When MnPt<sub>5</sub>Co<sub>6</sub> (No. 65) is calculated with r2SCAN (remark: another spin order may be lower), the total magnetic moment is 17.34 μB/formula unit.
We ran r²SCAN+U on Cu<sub>2</sub>FeSc<sub>3</sub>O<sub>7</sub> (No. 160) and found that its total magnetic moment is 0.00 μB/formula unit.
We ran r2SCAN on ZrTi<sub>2</sub>C<sub>3</sub> (No. 164) and found that its total magnetic moment is 0.00 μB/formula unit.
We ran HSE06 on hexagonal TaSi<sub>2</sub> and found that its total magnetic moment is 0.00 μB/formula unit.
When FeCoGa (No. 156) is calculated with PBEsol (remark: another spin order may be lower), the total magnetic moment is 2.38 μB/formula unit.
We ran r2SCAN on Fe<sub>5</sub>Ni<sub>2</sub> (No. 12) and found that its total magnetic moment is 15.11 μB/formula unit.
We ran r2SCAN on Sn5Bi6 (R-3m) and found that its total magnetic moment is 0.00 μB/formula unit.
We ran r2SCAN on ScMg<sub>2</sub> (No. 139) and found that its total magnetic moment is 0.00 μB/formula unit.
When Zr3Bi2P2 (R-3m) is calculated with r²SCAN+D4, the total magnetic moment is 0.00 μB/formula unit.
We ran DD-RSH-CAM on BaSrZrMnO6 (F-43m) (remark: not the ground state) and found that its total magnetic moment is 3.0 μB/formula unit.
We ran r2SCAN on Co2Zr3B2N3 (I4/mmm) and found that its total magnetic moment is 0.00 μB/formula unit.
When Fr<sub>3</sub>FeF<sub>6</sub> (No. 225) is calculated with N12 (remark: other calculations of this phase find no net moment), the total magnetic moment is 5.0 μB/formula unit.